r2SCAN+rVV10 gives SrF2(110) deposited on Ti(10-11) (remark: this method missed its lab check) an electronic contribution to the film's out-of-plane dielectric constant of 2.18.
r2SCAN+rVV10 gives Lu2O3(110) deposited on FeCo(110) (remark: this method missed its lab check) an electronic contribution to the film's out-of-plane dielectric constant of 3.93.